{"formula": "EuGeBr4", "sg": "C2", "xc": "r²SCAN+rVV10", "magnetic moment per formula unit [μB]": 7.00}
{"formula": "MgAl6As4Te4", "sg": "F-43m", "xc": "HSE06", "magnetic moment per formula unit [μB]": 0.00}
{"formula": "Y5Pt3", "sg": "P63/mcm", "xc": "r²SCAN", "magnetic moment per formula unit [μB]": 0.00}
{"formula": "Mn2Fe5Pd", "sg": "P4mm", "xc": "r²SCAN", "remark": "another spin order may be lower", "magnetic moment per formula unit [μB]": 20.84}
{"formula": "Tl2Ca2Te3", "sg": "R-3m", "xc": "r²SCAN+rVV10", "magnetic moment per formula unit [μB]": 0.00}
{"formula": "TaVO5", "sg": "P2/c", "xc": "r²SCAN+U+rVV10", "magnetic moment per formula unit [μB]": 0.00}
{"formula": "Rb3Mn2O4", "sg": "Cmcm", "xc": "PBE+U", "remark": "another spin order may be lower", "magnetic moment per formula unit [μB]": 7.00}
{"formula": "Li3CuO2F2", "sg": "Cmmm", "xc": "r²SCAN", "magnetic moment per formula unit [μB]": 0.00}
{"formula": "RuIrO4", "sg": "Cmmm", "xc": "r²SCAN", "magnetic moment per formula unit [μB]": 0.00}
{"formula": "BaSiN2", "sg": "C2/c", "xc": "r²SCAN", "magnetic moment per formula unit [μB]": 0.00}
{"formula": "CaPoF6", "sg": "R-3", "xc": "r²SCAN+rVV10", "magnetic moment per formula unit [μB]": 0.00}
{"formula": "TlIn2(BO3)3", "sg": "P-3c1", "xc": "r²SCAN+rVV10", "magnetic moment per formula unit [μB]": 0.00}
{"formula": "Mg2HgZn2Se5", "sg": "C2", "xc": "HSE06", "magnetic moment per formula unit [μB]": 0.00}
{"formula": "LiPb2TaO5", "sg": "P4mm", "xc": "vdW-DF-cx", "magnetic moment per formula unit [μB]": 0.00}
{"formula": "Li3OCl", "sg": "R-3m", "xc": "r²SCAN", "magnetic moment per formula unit [μB]": 0.00}
{"formula": "K2NaCoF6", "sg": "F-43m", "xc": "PBEsol", "remark": "another spin order may be lower", "magnetic moment per formula unit [μB]": 4.0}
{"formula": "FeVO4-II", "xc": "HSE06", "magnetic moment per formula unit [μB]": 0.00}
{"formula": "KCaVO4", "sg": "Pna21", "xc": "HSE06", "magnetic moment per formula unit [μB]": 0.00}
{"formula": "Li2MgZrO4", "sg": "I-4m2", "xc": "r²SCAN+rVV10", "magnetic moment per formula unit [μB]": 0.00}
{"formula": "1T-CrTe2", "xc": "optB88-vdW", "magnetic moment per formula unit [μB]": 2.49}
{"formula": "NaCl-type ErSb", "xc": "WC", "remark": "other calculations of this phase find no net moment", "magnetic moment per formula unit [μB]": 2.68}
{"formula": "Gd2BeO4", "sg": "Pnma", "xc": "HSE06", "magnetic moment per formula unit [μB]": 0.00}
{"formula": "Co2B", "sg": "I4/mmm", "xc": "PBEsol", "remark": "another spin order may be lower", "magnetic moment per formula unit [μB]": 1.30}
{"formula": "V5Te4", "sg": "I4/m", "xc": "PBEsol", "magnetic moment per formula unit [μB]": 0.42}
{"formula": "Fe9In2GeC3", "sg": "P-3m1", "xc": "RPBE", "remark": "another spin order may be lower", "magnetic moment per formula unit [μB]": 9.43}
{"formula": "Be3As2", "sg": "P-4m2", "xc": "PBE", "magnetic moment per formula unit [μB]": 0.00}
{"formula": "SrCeN2", "sg": "R-3m", "xc": "HSE06", "magnetic moment per formula unit [μB]": 0.00}
{"formula": "Mn5Si2Al", "sg": "I4/mmm", "xc": "HSE06", "remark": "doubtful: it relaxed to a cell whose proportions differ from the given one's by over 8%; another spin order may be lower", "magnetic moment per formula unit [μB]": 19.46}
{"formula": "Tl5PuTe4", "sg": "C2/m", "xc": "r²SCAN+rVV10", "magnetic moment per formula unit [μB]": 0.00}
{"formula": "HfMoN2", "sg": "P63/mmc", "xc": "HSE06", "magnetic moment per formula unit [μB]": 0.00}
{"formula": "Cs2Co3FeF12", "sg": "R-3m", "xc": "r²SCAN+U", "magnetic moment per formula unit [μB]": 5.00}
{"formula": "LiGe2Br5", "sg": "C2/c", "xc": "r²SCAN+rVV10", "magnetic moment per formula unit [μB]": 0.00}